{"formula": "tau-boride Hf2Co21B6", "xc": "PBEsol", "current-weighted electron mean free path at 300 K [nm]": 11, "current polarization (j_maj − j_min)/(j_maj + j_min) [%]": 76}
{"formula": "Fe2MnAl", "sg": "I4mm", "xc": "PBEsol", "current-weighted electron mean free path at 300 K [nm]": 1.0, "absolute value of the transport spin polarization [%]": 0.0}